Computed values

La₂MgMnO₆ (R3̄, No. 148), (112̄0) facet, t_film = 11.0 Å by DFT (PBEsol) -> E_vac − E_VBM 5.4 eV
AsLa₂Sb (P4/mmm, No. 123), (1 1 0) facet, t_film = 9.4 Å by HISS+SOC (remark: doubtful: this k-mesh is coarse for a metal) -> E_vac − E_VBM 3.9 eV
phenakite-type FLiBe, (112̄0) facet, outermost layer a half-occupied layer of F, subsurface 2 F and Li₂Be, from the bulk band edges by hybrid DFT (HSE06) -> E_vac − E_VBM 10.9 eV
Cd₂HgS₃ (Cmc2₁, No. 36), (1 0 0) facet, outermost layer CdS, subsurface HgS, from the bulk band edges by r²SCAN+rVV10 -> E_vac − E_VBM 6.0 eV
bismuth indate (BiInO₃) (Pnma, No. 62), (0 0 1) facet, t_film = 11.2 Å by vdW-DF3-opt2 -> E_vac − E_VBM 5.3 eV
Ag₃N₅O₆ (Cmc2₁, No. 36), (1 1 0) facet, outermost layer Ag, subsurface O, from the bulk band edges by hybrid DFT (HSE06) -> E_vac − E_VBM 6.5 eV
B₄O₁₁Sc₂Sr₂ (P1̄, No. 2), (0 1 0) facet, outermost layer O, subsurface SrO, from the bulk band edges by hybrid DFT (HSE06) -> E_vac − E_VBM 7.3 eV
C₃H₃F₃NNaO₃S (Pnma, No. 62), (1 0 0) facet, outermost layer HF, subsurface 2 F, from the bulk band edges by r²SCAN+rVV10 -> E_vac − E_VBM 6.7 eV
BeCu₂I₄ (I4̄2m, No. 121), (1 0 1) facet, t_film = 15.8 Å by DFT (PBEsol) -> E_vac − E_VBM 5.2 eV
H₂O₃Sr₄ (R3̄m, No. 166), (0001) facet by DFT (r2SCAN) -> E_vac − E_VBM 6.7 eV
MnSn₄Te₅ (I4, No. 79), (1 0 0) facet, outermost layer SnTe, subsurface MnTe, from the bulk band edges by r²SCAN+rVV10 -> E_vac − E_VBM 4.3 eV
barium zinc fluoride (BaZnF₄) (Cmc2₁, No. 36), (0 1 0) facet, outermost layer F, subsurface F and Ba, from the bulk band edges by DFT (r2SCAN) -> E_vac − E_VBM 7.6 eV